Computed values

Cs4AuAgAs2 (C2/m, #12); GGA-PBEsol; lowest optical phonon frequency at Γ (imaginary shown as negative) 36.33 cm-1
MnNbS4 (C2/m); r2SCAN+rVV10; spontaneous magnetization 0.38 T; spin polarisation P(E_F) 35 %
NbNiGe (Pnma); r2SCAN meta-GGA; density 8.78 g/cm³; decomposition energy ΔE_d (compound minus competing phases) -99 meV per atom; E_coh per atom 5.50 eV atom⁻¹; N(E_F) 0.54 per eV per atom
MnAl2AsO8 (Cmmm), at 300 K; r2SCAN+U; lattice thermal conductivity along the a axis 30 W m-1 K-1; κ_L along b 24 W m-1 K-1; κ_L along c 43 W m-1 K-1
Sc2O (Fd-3m), partner: Al(001); r2SCAN meta-GGA; work of adhesion W_ad on Al(001) (r2SCAN) 2.11 J/m²; r2SCAN wetting ratio with Al(001) 0.98; γ_int with Al(001) (r2SCAN) 0.07 J/m²
Ni5SiBi (P4/mmm, #123); r2SCAN meta-GGA (remark: metallic, and in good metals electrons carry most of the heat); B/G 2.98; compressional wave velocity 5.02 km/s; shear-wave speed c_s 2.42 km/s; average elastic wave velocity v_m 2.72 km/s; Debye temp. 345 K; minimum phonon thermal conductivity 1.0 W m-1 K-1
InSbSe (Cm, #8), calculated at 600 K; r2SCAN+rVV10; phonon thermal conductivity (κ_ph) 1.4 W m-1 K-1; k_L (no isotope scattering) 1.4 W m-1 K-1; lattice thermal conductivity κ_L for 100 nm grains 1.0 W m-1 K-1; phonon thermal diffusivity D_ph 0.97 mm²/s; C_V/V 1.39 MJ/(m³ K); anharmonic phonon linewidth as a percentage of phonon frequency (weighted by heat capacity) 3.1
In (R-3m); r2SCAN meta-GGA; C11 51.0 GPa; C12 29.1 GPa; C13 34.1 GPa; C33 73.5 GPa; C44 25.2 GPa; C14 12.2 GPa
C8H9F8N4NiSb (P4/nmm); r2SCAN+rVV10; formation energy per atom -0.9 eV atom⁻¹
PdSb3Se6 (P2_1/m, #11); r2SCAN+rVV10; nearest-neighbour Pd–Se distance 2.52 Å; nearest-neighbour Sb–Se distance 2.60 Å
ScHfZr2 (P4/mmm, #123); PET-OMat-S (machine-learned potential); Hill shear modulus 33.37 GPa; VRH-averaged elastic modulus E 87.49 GPa; C11 110.5 GPa; C12 58.88 GPa; C13 62.35 GPa; C33 106.3 GPa
C14 Laves phase URe2, uniaxial [0001] strain of +3%; GGA-PBEsol (remark: doubtful); total energy per atom referenced to zero strain 8.479 meV per atom
TlTbIn2Cl6 (R3, #146); r2SCAN+rVV10; nearest-neighbour Tb–Cl distance 2.63 Å; nearest-neighbour In–Cl distance 2.98 Å; nearest-neighbour Tl–Cl distance 3.07 Å
layered hexagonal MgMoN2, conduction electrons; HSE06 with spin–orbit coupling; thermopower at 300 K for a doping level of 1e+18 cm⁻³ -598 uV/K; thermopower at 300 K for a doping level of 1e+19 cm⁻³ -400 uV/K; thermopower at 300 K for a doping level of 1e+20 cm⁻³ -202 uV/K; thermopower at 300 K for a doping level of 1e+21 cm⁻³ -41 uV/K
Cu2BeSiSe4 (I-42m, #121), Se vacancy (V_Se), optimal growth conditions for forming the defect; r2SCAN with HSE06 band edges; defect formation energy of the 0 charge state for E_F at the valence band edge 2.03 eV; defect formation energy of the -2 charge state for E_F at the valence band edge 4.32 eV
Ni2Te3O8 (C2/c, #15); r2SCAN+U; C11 108 GPa; C12 26.9 GPa; C13 36.4 GPa; C22 118 GPa; C23 21.1 GPa; C33 121 GPa
TaS2 (R3m, #160); HSE06 hybrid DFT; calculated E_g (monolayer) 0.58 eV
Na4V2O7 (C2/m, #12); r2SCAN meta-GGA; convex hull distance ΔE_hull 35 meV per atom; E_coh per atom 4.96 eV atom⁻¹; density 2.79 g/cm³
metamunirite (NaVO3), conduction electrons; HSE06 with spin–orbit coupling (remark: The electrons are so heavy that they may hop rather than move in bands, which the calculation assumes); (S²σ/τ)_max at T = 300 K 19 ×10¹⁰ W/(m K² s); (S²σ/τ)_max at T = 600 K 31 ×10¹⁰ W/(m K² s); (S²σ/τ)_max at T = 900 K 35 ×10¹⁰ W/(m K² s)
ordered Mg0.75Zn0.25O (Cm, #8), Co atom occupying a Mg lattice site (Co_Mg), 2a site at (0.25, 0, 0.92); r2SCAN with HSE06 band edges; ZPL position for electron capture by a center of charge +1 2.36 eV; Franck–Condon relaxation energy on electron trapping by the +1 charge state 0.90 eV; average vibrational quantum for electron capture by a centre of charge +1 74 meV; lower limit of the Huang-Rhys parameter for electron capture at q = +1 12.2; luminescence band maximum for radiative capture of an electron by the defect with charge +1 1.46 eV
Hf2CuAl (Amm2, #38); GGA-PBEsol; volume 18 Å³/atom
InSnVCl6 (P312, #149); r2SCAN+U+rVV10 shifted to the HSE06 gap; refractive index n (λ → ∞) 2.11; electronic dielectric constant 4.47; refractive index at 589 nm 1.71; optical birefringence (λ → ∞) 0.186; 589 nm birefringence 0.517; energy at which direct absorption first reaches 1 per micrometre 1.71 eV
YFe2AlC (Cmcm, #63), u: 5.0, j: 0.7, double counting: fixed, bands: pbesol, kelvin: 600; PBEsol+DMFT at 600 K with U = 5 eV, J = 0.7 eV and a fixed double counting; magnetic-ion share of the DMFT DOS at the gap edge where that share is smaller (0 if gapless or if a wide band sets the gap) 0.00 %
ordered In0.5Al0.5N (I-42d, #122), hole carriers; r2SCAN with spin–orbit coupling; thermopower at 900 K for a doping level of 1e+18 cm⁻³ 830 uV/K; thermopower at 900 K for a doping level of 1e+19 cm⁻³ 632 uV/K; thermopower at 900 K for a doping level of 1e+20 cm⁻³ 435 uV/K; thermopower at 900 K for a doping level of 1e+21 cm⁻³ 248 uV/K
AlGaN2 (P3m1), 4 + 4 superlattice; PET-OMat-S+D3(BJ) (machine-learned potential); volume 11 Å³/atom
TiTe3 (P2_1/m, #11); vdW-DF3-opt2 (remark: doubtful: it includes the strain energy of another functional's geometry); formation energy per atom -0.5 eV atom⁻¹
TlCuMnTe2Se (P2_1/m, #11); r2SCAN+rVV10; product of resistivity and electron mean free path along the least favourable axis 50.5 ×10⁻¹⁶ Ω m²; transport spin polarization P_t 59 %
MgC2S2O6F6 (R-3, #148); r2SCAN+rVV10; valence-band separation E_v1 − E_v2 0.00 eV
Al4SnS7 (Pmn2_1, #31); HSE06 hybrid DFT; calculated direct band gap 3.92 eV; calculated band gap with SOC 3.79 eV; calculated smallest direct gap including spin–orbit coupling (SOC) 3.85 eV
Nb12MoSn3 (Pmmm, #47), (212) surface plane; r2SCAN meta-GGA; electron work function 4.0 eV
WSi2N4 on Mo0.25W0.75S2; HSE06 with r2SCAN's spin-orbit shift; calculated energy gap of Mo0.25W0.75S2 2.05 eV; calculated energy gap of WSi2N4 2.73 eV
C0.73H0.27 glass (2.692 g/cm3); r2SCAN+rVV10 (remark: a learned potential made the glass; the glass is under strong stress; this method failed its lab check; its conductivities tend to be low); κ at 300 K in the Allen-Feldman model 1.88 W m-1 K-1; 300 K thermal diffusivity 0.969 mm²/s